{"formula": "Au (100) on a Ho2O3 (110) substrate", "xc": "r2SCAN+rVV10", "shortest distance across [Å]": 2.20, "interface dipole [eV]": 1.49}
{"formula": "hexahydroborite (Ca[B(OH)4]2·2H2O)", "xc": "HSE06 hybrid DFT", "computed band gap [eV]": 7.52}
{"formula": "Rb2LiVS4", "sg": "Fddd", "xc": "G0W0@HSE06", "least direct gap by G0W0 from HSE06 [eV]": 3.47, "excess of the least direct gap over the band gap by G0W0 from HSE06 [eV]": 0.00}
{"formula": "Y3Co4Ge4", "sg": "Immm", "xc": "r2SCAN meta-GGA", "electrons per atom (filled shells, Ge 4p)": 3.2, "band centre from the Fermi level (filled shells, Ge 4p) [eV]": -3.01}